Calculated properties

- CdNiPt₄ in P4/mmm, tetragonal: r2SCAN (remark: doubtful: the run may have ended in a false, metastable or unconverged electronic or spin state) density of electronic states g(E) within roughly 0.2 eV on either side of the Fermi level 1.227 states/eV per atom, highest spin magnetic moment among all atomic sites 0.001 Bohr magnetons
- AgOsSc₂ in P4/mmm, tetragonal: vdW-DF-cx density of electronic states g(E) within roughly 0.2 eV on either side of the Fermi level 0.476 states/eV per atom, avg. Fermi velocity v_F 5.386 10⁵ m/s
- Rh₃Pu in Pm3̄m, cubic, +1.2% biaxial strain in the (111) plane: LDA density of electronic states g(E) within roughly 0.2 eV on either side of the Fermi level 4.479 states/eV per atom, avg. Fermi velocity v_F 0.922 10⁵ m/s
- Al₄MgY in F4̄3m, cubic, on the lattice of CaMgAl4: OFR2 density of electronic states g(E) within roughly 0.2 eV on either side of the Fermi level 0.674 states/eV per atom
- In₅AuY₃ in P6̄2m, hexagonal: LDA density of electronic states g(E) within roughly 0.2 eV on either side of the Fermi level 0.460 states/eV per atom
- Pd5Ni in P-62m: PBEsol density of electronic states g(E) within roughly 0.2 eV on either side of the Fermi level 1.835 states/eV per atom, spin polarisation in the vicinity of the Fermi level -61.02 %, Voigt–Reuss–Hill shear modulus 54.60 GPa, isotropic Young's modulus in the Voigt–Reuss–Hill (VRH) scheme 150.3 GPa, C11 296.8 GPa, C12 164.5 GPa
- P2O2Te in I4/mmm: rMS-RPBEl density of electronic states g(E) within roughly 0.2 eV on either side of the Fermi level 0.241 states/eV per atom
- SnIrCa in P4/nmm, tetragonal: rev-vdW-DF2 density of electronic states g(E) within roughly 0.2 eV on either side of the Fermi level 0.500 states/eV per atom
- SrNiRuGe2 in I-4m2, -3% biaxial strain in the (001) plane: rMS-RPBEl density of electronic states g(E) within roughly 0.2 eV on either side of the Fermi level 0.322 states/eV per atom, energy relative to the unstrained structure 18.49 meV/atom, mean in-plane stress σ_∥ (positive = tensile) -5.025 GPa
- Ba2SrPd in Immm: rev-vdW-DF2 density of electronic states g(E) within roughly 0.2 eV on either side of the Fermi level 0.574 states/eV per atom
- GaAu₂ in P6₃/mmc, hexagonal: sX-LDA density of electronic states g(E) within roughly 0.2 eV on either side of the Fermi level 0.227 states/eV per atom
- AgPt₂Ti in I4/mmm, tetragonal: HSE06 density of electronic states g(E) within roughly 0.2 eV on either side of the Fermi level 0.351 states/eV per atom, avg. Fermi velocity v_F 5.972 10⁵ m/s, Voigt–Reuss–Hill shear modulus 86.60 GPa, isotropic Young's modulus in the Voigt–Reuss–Hill (VRH) scheme 228.7 GPa, C11 270.6 GPa, C12 178.7 GPa